Computed values

## NbPt2 (space group Immm)
r²SCAN results
ε1 at 633 nm: 6.7
absorptive part ε2 of the complex permittivity for 633 nm light: 24

## Ca2Pt4Ga3As (space group P-4m2)
r²SCAN results
ε1 at 633 nm: -13
absorptive part ε2 of the complex permittivity for 633 nm light: 18

## rhombohedral SnBiAs2 (space group R-3m)
r2SCAN+rVV10 results
ε1 at 633 nm: -44
absorptive part ε2 of the complex permittivity for 633 nm light: 38

## hexagonal ScFe4B (space group P6/mmm)
r²SCAN results
ε1 at 633 nm: -2.2
absorptive part ε2 of the complex permittivity for 633 nm light: 24

## hexagonal HfRuGa (space group P-62m)
r²SCAN results
ε1 at 633 nm: 9.7
absorptive part ε2 of the complex permittivity for 633 nm light: 25

## orthorhombic Y6Ir2In (space group Immm)
r²SCAN results
ε1 at 633 nm: -0.28
absorptive part ε2 of the complex permittivity for 633 nm light: 19

## tetragonal Pt4GaSn (space group P4/mmm)
r²SCAN results
ε1 at 633 nm: -6.1
absorptive part ε2 of the complex permittivity for 633 nm light: 13

## monoclinic La2Mg3Ga2 (space group C2/m)
r²SCAN results
ε1 at 633 nm: -4.0
absorptive part ε2 of the complex permittivity for 633 nm light: 25

## trigonal Ba3GaSb2O9 (space group P-3m1)
r²SCAN results
ε1 at 633 nm: 1.1
absorptive part ε2 of the complex permittivity for 633 nm light: 0.99

## orthorhombic Sc3Ru2Ge3 (space group Cmcm)
r²SCAN results
ε1 at 633 nm: 5.2
absorptive part ε2 of the complex permittivity for 633 nm light: 14

## LaMg6In4 (space group P-6m2)
r²SCAN results
ε1 at 633 nm: -9.9
absorptive part ε2 of the complex permittivity for 633 nm light: 25

## rhombohedral Y3In4 (space group R-3)
r²SCAN results
ε1 at 633 nm: -3.6
absorptive part ε2 of the complex permittivity for 633 nm light: 21

## monoclinic AuNb2Te4 (space group C2/m)
r2SCAN+rVV10 results
ε1 at 633 nm: 9.7
absorptive part ε2 of the complex permittivity for 633 nm light: 15

## tetragonal WCr2Ni9 (space group P4/mmm)
r²SCAN results
ε1 at 633 nm: 0.24
absorptive part ε2 of the complex permittivity for 633 nm light: 38

## orthorhombic Sr2IrAuAl4 (space group Amm2)
r²SCAN results
ε1 at 633 nm: -5.1
absorptive part ε2 of the complex permittivity for 633 nm light: 11

## hexagonal Zr2Ni12P7 (space group P-6)
r²SCAN results
ε1 at 633 nm: 1.7
absorptive part ε2 of the complex permittivity for 633 nm light: 15